Simulation summary

SrRh2 [Fd-3m]; HSE; theoretical energy gap: 0.00 eV [expt.: band gap = 0 eV (C15, a metal, no gap)]
PbTiF6 [#225], uniaxial strain ε = -3% along [001]; r²SCAN; theoretical energy gap: 4.04 eV
Zr9Pb2C8 [#164]; r²SCAN; theoretical energy gap: 0.00 eV
Ag3Sc(PO4)2 [#12]; GW (G₀W₀@r²SCAN); theoretical energy gap: 3.87 eV
Y2PdAu3Ge4 [#115]; r²SCAN; theoretical energy gap: 0.00 eV
CsAuPSe2S [#12]; HSE; theoretical energy gap: 2.07 eV
Ce3NbO7 [#63]; HSE; theoretical energy gap: 2.06 eV
CrSi2-type TaGe2, under 5 GPa; LDA; theoretical energy gap: 0.00 eV [expt.: TaGe2 (C40, P6222) at ambient pressure: band gap = 0 eV (a metal, no gap)]
AuBiTe2 [#166], in the unit cell of InBiTe2; LDA (VWN); theoretical energy gap: 0.00 eV
MoO2 [#225]; GW (G₀W₀@r²SCAN); theoretical energy gap: 2.00 eV
reidite (ZrSiO4) [#88]; HSE; theoretical energy gap: 5.98 eV [expt.: ZrSiO4 (amorphous): band gap = 6.0 eV]
Cu2HgGeSTe3 [#8]; GGA-PBEsol; theoretical energy gap: 0.00 eV